r2SCAN gives CaNi2RhB (P4/mmm) a (ρλ)_max (worst transport axis) of 66.2 ×10⁻¹⁶ Ω m².
r2SCAN gives Sc4CoRhCu2 (R-3m) a (ρλ)_max (worst transport axis) of 13.9 ×10⁻¹⁶ Ω m² and a degree of spin polarization of the current of 30 %.
r2SCAN gives Ba3Pt4As4 (Immm) a (ρλ)_max (worst transport axis) of 62.7 ×10⁻¹⁶ Ω m².
r2SCAN predicts that BaPdInGe2 (I4mm) has a (ρλ)_max (worst transport axis) of 21.1 ×10⁻¹⁶ Ω m².